Computed values

Co1 H10 O16 P4 [P$\bar{1}$, no. 2] by r2SCAN+U+rVV10 -> electron DOS mass m$_{de}$ 19 m_e, effective conduction band density of states (300 K) 2e+21 cm^-3, spacing of the two lowest conduction bands in the spin channel of the CBM 0.99 eV, exchange splitting between the conduction band minima of the two spin channels 1.42 eV, hole effective mass m$_p$* 44 m_e, m$_{dh}$* 11 m_e